Simulation summary

Sr2VO(PO4)2 (Cc) | r²SCAN+U | volume of the unit cell (56 atoms) 674.8 Å³ | volume per atom 12.05 Å³
KLuSe2 (P-3m1) | rev-vdW-DF2 | cell volume (Z = 1) 112.1 Å³ | volume per atom 28.03 Å³